Calculated properties

r²SCAN+rVV10 shifted to the HSE06 gap gives C11H14O5 (#4) a n (λ = 589 nm, E at 21° to a) of 1.58, a refractive index n along [010] at λ = 589 nm of 1.73 and a n(589 nm) at 10° from c of 1.83.
r²SCAN+rVV10 shifted to the HSE06 gap predicts that BaSrSn2Se4 (P2/m) has a refractive index along c* at a wavelength of 589 nm of 3.29, a refractive index n along [010] at λ = 589 nm of 3.42 and a refractive index for 589 nm light polarised parallel to the a-axis of 3.44.
r²SCAN shifted to the HSE06 gap gives Bi2BrO4Yb (#123) a no(589 nm) of 2.28 and a RI at 589 nm (along c) of 2.19.
r²SCAN+rVV10 shifted to the HSE06 gap gives C14H8O2 (P21/c) a refractive index n along [010] at λ = 589 nm of 1.77, a n(589 nm) at 18° from c of 2.21 and a n (λ = 589 nm, E at 14° to a) of 2.58.
r²SCAN+rVV10 shifted to the HSE06 gap gives C2H3O3PPb (#148) a no(589 nm) of 1.84 and a RI at 589 nm (along c) of 1.78.
r²SCAN+rVV10 shifted to the HSE06 gap gives C14H12O4S (#9) a n (λ = 589 nm, E at 24° to a) of 1.70, a refractive index n along [010] at λ = 589 nm of 1.92 and a n(589 nm) at 29° from c of 2.09.
r²SCAN shifted to the HSE06 gap+SOC predicts that AlI4Tl (#14) has a n(589 nm) at 23° from c of 2.19, a refractive index n along [010] at λ = 589 nm of 2.19 and a n (λ = 589 nm, E at 17° to a) of 2.21.
r²SCAN+rVV10 shifted to the HSE06 gap gives In2TeS5 (P1) a n (λ = 589 nm, E at 40° to a) of 2.47, a n(589 nm) at 13° from the b axis of 2.82 and a n(589 nm) at 21° from c of 3.09.
r²SCAN shifted to the HSE06 gap gives Ac2O6PuRb3 (#12) a refractive index at 589 nm approximately along c* of 1.88, a n(589 nm, E nearly ⊥ ac) of 1.99 and a n (λ = 589 nm, E at 7° to a) of 2.01.
r²SCAN+rVV10 shifted to the HSE06 gap predicts that AgKSe3Zr (#11) has a n (λ = 589 nm, E at 19° to a) of 2.89, a n(589 nm) at 38° from c of 3.22 and a refractive index n along [010] at λ = 589 nm of 3.57.
r²SCAN shifted to the HSE06 gap predicts that CsS4Sc2Tl (#187) has a no(589 nm) of 2.68 and a RI at 589 nm (along c) of 2.69.
r²SCAN+rVV10 shifted to the HSE06 gap gives C4H7ON (#2) a n(589 nm) at 22° from c of 1.54, a n (λ = 589 nm, E at 38° to a) of 1.64 and a n(589 nm, E nearly ⊥ ac) of 1.74.
r²SCAN shifted to the HSE06 gap gives O4ScTa (#30) a refractive index for 589 nm light polarised parallel to the a-axis of 2.19, a refractive index n along [010] at λ = 589 nm of 2.16 and a RI at 589 nm (along c) of 2.08.
r²SCAN+rVV10 shifted to the HSE06 gap gives BrI5Tl6 (#12) a n (λ = 589 nm, E at 37° to a) of 2.55, a n(589 nm) at 17° from c of 2.56 and a refractive index n along [010] at λ = 589 nm of 2.57.
r²SCAN+rVV10 shifted to the HSE06 gap predicts that Na2S·5H2O (#63) has a refractive index for 589 nm light polarised parallel to the a-axis of 1.66, a refractive index n along [010] at λ = 589 nm of 1.61 and a RI at 589 nm (along c) of 1.67.
r²SCAN+rVV10 shifted to the HSE06 gap predicts that OsC4O4Cl2 (P42/mnm) has a no(589 nm) of 1.90 and a RI at 589 nm (along c) of 2.01.
r²SCAN+rVV10 shifted to the HSE06 gap predicts that C17H13CuN3O6 (C2) has a n(589 nm) at 34° from c of 1.64, a n (λ = 589 nm, E at 46° to a) of 1.85 and a refractive index n along [010] at λ = 589 nm of 1.92.
r²SCAN+rVV10 shifted to the HSE06 gap gives C17H16ClN2O2P (#2) a n(589 nm) at 38° from the b axis of 1.71, a n(589 nm) at 10° from c of 1.76 and a n (λ = 589 nm, E at 30° to a) of 1.98.
r²SCAN shifted to the HSE06 gap gives FeSe4V2 (#8) a n(589 nm) at 54° from c of 3.15, a refractive index n along [010] at λ = 589 nm of 3.35 and a n (λ = 589 nm, E at 28° to a) of 3.36.
r²SCAN+rVV10 shifted to the HSE06 gap gives AgBaScSe3 (#11) a n (λ = 589 nm, E at 31° to a) of 2.88, a refractive index n along [010] at λ = 589 nm of 2.96 and a n(589 nm) at 49° from c of 3.05.
r²SCAN+rVV10 shifted to the HSE06 gap predicts that Br6InPb2Tl (#146) has a no(589 nm) of 2.33 and a RI at 589 nm (along c) of 2.25.
r²SCAN+U+rVV10 shifted to the HSE06 gap predicts that ScCrCl6 (C2) has a refractive index along c* at a wavelength of 589 nm of 1.91, a refractive index for 589 nm light polarised parallel to the a-axis of 1.98 and a refractive index n along [010] at λ = 589 nm of 1.98.
r²SCAN shifted to the HSE06 gap predicts that Ag2SbPS4 (Cm) has a 589 nm index of refraction with vibration direction approximately normal to (100) of 3.14, a refractive index n along [010] at λ = 589 nm of 3.16 and a n(589 nm) at 9° from c of 3.77.
r²SCAN+rVV10 shifted to the HSE06 gap gives BrCl5Rb2Sn (#107) a no(589 nm) of 1.79 and a RI at 589 nm (along c) of 1.82.
r²SCAN+rVV10 shifted to the HSE06 gap gives PaSc2Se6Tl2 (#12) a n(589 nm) at 11° from the b axis of 2.61, a n(589 nm) at 39° from c of 2.63 and a n (λ = 589 nm, E at 25° to a) of 2.76.
r²SCAN shifted to the HSE06 gap gives AsO6Sr3 (#36) a refractive index for 589 nm light polarised parallel to the a-axis of 1.74, a refractive index n along [010] at λ = 589 nm of 1.72 and a RI at 589 nm (along c) of 3.08.
r²SCAN+rVV10 shifted to the HSE06 gap predicts that Ag3AsSe4 (#31) has a refractive index for 589 nm light polarised parallel to the a-axis of 3.13, a refractive index n along [010] at λ = 589 nm of 3.88 and a RI at 589 nm (along c) of 3.94.
r²SCAN+rVV10 shifted to the HSE06 gap gives Rb3YSc2Se6 (C2/m) a refractive index along c* at a wavelength of 589 nm of 2.39, a refractive index n along [010] at λ = 589 nm of 2.58 and a refractive index for 589 nm light polarised parallel to the a-axis of 2.58.
r²SCAN+U shifted to the HSE06 gap gives Sr2MnNbO6 (C2/c) a n (λ = 589 nm, E at 25° to a) of 2.23, a refractive index n along [010] at λ = 589 nm of 2.27 and a n(589 nm) at 42° from c of 2.31.
r²SCAN shifted to the HSE06 gap gives As2BaO8Sc (#12) a n(589 nm) at 17° from c of 1.72, a refractive index n along [010] at λ = 589 nm of 1.73 and a n (λ = 589 nm, E at 23° to a) of 2.09.
r²SCAN shifted to the HSE06 gap gives ordered VIrGe0.5Si0.5 (#6) a refractive index n along [010] at λ = 589 nm of 7.82, a n (λ = 589 nm, E at 34° to a) of 7.88 and a n(589 nm) at 14° from c of 7.94.
r²SCAN+rVV10 shifted to the HSE06 gap gives Bi2MnTe4 (#12) a refractive index along c* at a wavelength of 589 nm of 4.77, a refractive index for 589 nm light polarised parallel to the a-axis of 5.90 and a refractive index n along [010] at λ = 589 nm of 6.11.